Calculated properties

formula & space group & case & method & result \\
\hline
NaZnBi$_6$ & P2$_1$/m & - & r2SCAN+rVV10 & net spin moment 0.0 μB per atom \\
bixbyite In2O3 & Ia-3 & interstitial H, in the growth that favours it most & r2SCAN with HSE06 band edges & E$_{form}$ (E$_F$ at midgap) -0.50 eV \\